Computed values

| formula | symmetry | theory | result |
|---|---|---|---|
| tetragonal Al3 Ni1 Pd2 | P4/mmm, No. 123 | DFT (r2SCAN) | conventional cell volume (6 atoms) 80.40 Å³ |
| monoclinic H2 Se1 Te3 Y2 | Pm, No. 6 | r2SCAN+D3(BJ) | unit cell volume (Z = 1) 225.4 Å³ |
| behierite (tantalum orthoborate) | - | DFT (r2SCAN) | cell volume V 212.4 Å³; number of formula units Z 4; volume per atom 8.850 Å³ |
| rhombohedral Cd1 In2 O6 Sn1 | R-3, No. 148 | DFT-PBEsol | cell volume V (hexagonal axes) 404.1 Å³; number of atoms in the cell 30; volume per atom 13.47 Å³ |
| trigonal Ge3 Sn1 Te4 | P3m1, No. 156 | rVV10 | unit-cell volume 266.9 Å³; number of formula units Z 1 |
| monoclinic Bi1 P2 | P21/m, No. 11 | PBE+D3(BJ) | volume of the conventional unit cell (Z = 2) 128.7 Å³; volume per atom 21.45 Å³ |
| tetragonal zinc tin diarsenide | P-4m2, No. 115 | DFT (r2SCAN) | unit cell volume (Z = 1) 101.0 Å³ |
| rhombohedral Ga1 N2 Sc1 | R-3m, No. 166 | DFT-PBE | volume of the unit cell (hexagonal axes) 128.0 Å³; number of formula units Z 3 |